First-principles data

With r²SCAN, we obtain for monoclinic GaNa$_5$Ge$_2$ (No. 11) a unit cell volume of 420.5 Å³ and a number of formula units Z of 2.